First-principles data

formula  space group  method  volume of the unit cell [Å³]  number of formula units Z
Au2PdPo3Te3  P31m  r2SCAN  245.0  1